DFT results

At the PBE level, the calcium bismuth oxide CaBi₂O₄ (No. 160) shows a volume of the conventional unit cell (hexagonal axes) of 745.7 Å³ and a number of atoms in the cell of 42.
According to r2SCAN, the zirconium nickel silicide Zr₄NiSi₄ (No. 12) has a unit cell volume of 300.6 Å³ and a number of atoms in the cell of 18.
At the r2SCAN-L level, the strontium iridium gallium silicide Sr₂Ir₂GaSi (No. 99) shows a cell volume (6 atoms) of 139.1 Å³.
At the r2SCAN level, the lithium neodymium sulfide LiNdS₂ (No. 123) shows a unit cell volume of 90.04 Å³ and a number of atoms in the cell of 4.
According to r2SCAN, RbLiWO4 (P31c) has a volume of the conventional unit cell of 254.0 Å³ and a number of atoms in the cell of 14.
According to r2SCAN, the yttrium oxide Y₄O₅ (No. 12) has a volume of the unit cell of 570.6 Å³ and a number of atoms in the cell of 36.
At the r2SCAN+rVV10 level, t-elemental selenium shows a unit cell volume (3 atoms) of 80.55 Å³.
At the PBE+U level, GdFe12C6 (R-3m) shows a unit cell volume (hexagonal axes) of 538.6 Å³ and a number of atoms in the cell of 57.
At the rev-vdW-DF2 level, As₇PS₁₂ (No. 6) shows a unit cell volume (Z = 1) of 424.6 Å³.
According to LDA, Ti₂CN (No. 164) has a conventional cell volume (Z = 3) of 113.1 Å³.
According to SevenNet-0 (machine-learned potential), the gallium indium oxide GaInO₃ (No. 148) has a cell volume V (hexagonal axes, 30 atoms) of 347.9 Å³.
At the PBEsol level, the indium gallium aluminum antimonide InGa₄Al₃Sb₈ (No. 6) shows a cell volume of 471.9 Å³, a number of formula units Z of 1 and a volume per atom of 29.49 Å³.
At the r2SCAN level, the lanthanum rhodium antimonide La₃Rh₄Sb₄ (No. 71) shows a unit cell volume (22 atoms) of 517.9 Å³.
At the r2SCAN+D4 level, zinc-blende cadmium monosulfide shows a unit-cell volume (Z = 4) of 201.4 Å³.
At the r2SCAN+rVV10 level, PaCo intermetallic (No. 63) shows a unit cell volume (Z = 4) of 144.3 Å³.
According to r2SCAN, MgNb6In (Pm-3) has a cell volume V of 148.0 Å³, a number of atoms in the cell of 8 and a volume per atom of 18.50 Å³.
At the vdW-DF-cx level, Fr₂AsCl₅ (No. 107) shows a unit cell volume (16 atoms) of 558.6 Å³ and a volume per atom of 34.91 Å³.
At the r2SCAN level, Gd3Bi3Cd2TeO13 (C2/m) shows a unit cell volume (88 atoms) of 1555 Å³.
According to r2SCAN, TaO2 (P21/c) has a unit cell volume (Z = 4) of 139.9 Å³.
At the WC level, wurtzite AlSb (P63mc) shows a unit cell volume (Z = 2) of 116.4 Å³.
At the MACE-MPA-0 (machine-learned potential) level, NbAg (Cmme) shows a unit cell volume (8 atoms) of 143.7 Å³ and a volume per atom of 17.96 Å³.
At the SevenNet-l3i5 (machine-learned potential) level, the vanadium niobium oxide VNbO₄ (No. 47) shows a volume of the unit cell (12 atoms) of 139.8 Å³ and a volume per atom of 11.65 Å³.
At the PBE level, Rh2Co4Ni (Imm2) shows a unit cell volume of 167.7 Å³, a number of atoms in the cell of 14 and a volume per atom of 11.98 Å³.
At the MACE-MPA-0+D3(BJ) (machine-learned potential) level, Sn₄S₃O₅ (No. 1) shows a conventional cell volume of 186.2 Å³ and a number of atoms in the cell of 12.